Calculated properties

pyrochlore yttrium pyrogermanate (Fd-3m, No. 227), N substitutional on O, frac. coords [0.42, 0.12, 0.12], Wyckoff symbol 48f
functional: r2SCAN with HSE06 band edges
remark: further charges may be stable
transition level above valence band (+3/0): 1.40 eV
transition level below conduction band (+3/0): 3.79 eV
transition level above valence band (0/-1): 2.38 eV
transition level below conduction band (0/-1): 2.81 eV

monoclinic hafnium oxide (P2_1/c, No. 14), Zr substitutional on Hf next to a Mg substitutional on Hf
functional: PBE0
transition level above valence band (0/-2): 1.69 eV

amorphous tellurium-oxygen (33.3 at.% Te and 66.7 at.% O), F substitutional on O, mean value for the sites sampled
functional: hybrid DFT (HSE06)
remark: this method failed its lab check; a learned potential made the glass
transition level above valence band (+1/0): 2.96 eV
transition level below conduction band (+1/0): 0.97 eV

Ba4Sb6O19 (I23, No. 197), O vacancy, position 2a, x/a = 0, y/b = 0, z/c = 0
functional: hybrid DFT (HSE06)
remark: further charges may be stable
transition level above valence band (+2/+1): 2.57 eV
transition level below conduction band (+2/+1): 0.21 eV
transition level above valence band (+1/0): 2.73 eV
transition level below conduction band (+1/0): 0.05 eV

chalcopyrite silver gallium selenide (I-42d, No. 122), Se vacancy
functional: DD-RSH-CAM
transition level above valence band (+2/0): 0.92 eV
transition level below conduction band (+2/0): 0.94 eV
transition level above valence band (0/-1): 1.70 eV
transition level below conduction band (0/-1): 0.16 eV

tin(II) oxide carbodiimide (Sn2O(CN2)) (Pccn, No. 56), F substitutional on O
functional: hybrid DFT (HSE06)
transition level above valence band (+1/-1): 1.83 eV
transition level below conduction band (+1/-1): 0.16 eV

gallium vanadate (GaVO4) (Cmcm, No. 63), Mg substitutional on Ga
functional: hybrid DFT (HSE06)
remark: further charges may be stable
transition level above valence band (+1/0): 0.36 eV
transition level below conduction band (+1/0): 4.40 eV
transition level above valence band (0/-1): 0.55 eV
transition level below conduction band (0/-1): 4.21 eV

BaCaGa4O8 (Imm2, No. 44), Ga vacancy
functional: r2SCAN with HSE06 band edges
transition level above valence band (+3/+2): 0.55 eV
transition level below conduction band (+3/+2): 4.37 eV
transition level above valence band (+2/+1): 1.20 eV
transition level below conduction band (+2/+1): 3.73 eV
transition level above valence band (+1/-1): 2.23 eV
transition level below conduction band (+1/-1): 2.70 eV

stannite-type Cu2HgSiTe4, Sm substitutional on Hg
functional: hybrid DFT (HSE06)
remark: 4f levels left out
transition level above valence band (+1/0): 0.84 eV
transition level below conduction band (+1/0): 0.00 eV

MgGa4O7 (C2/c), interstitial H
functional: hybrid DFT (HSE06)
transition level above valence band (+1/-1): 4.36 eV
transition level below conduction band (+1/-1): 0.14 eV

cadmium telluride (CdTe), Te vacancy next to an Ag substitutional on Cd
functional: DFT (r2SCAN)
transition level above valence band (+1/-1): 0.98 eV

SrSF (Cmce, No. 64), H interstitial defect
functional: DD-RSH-CAM
transition level above valence band (+1/-1): 1.23 eV
transition level below conduction band (+1/-1): 2.67 eV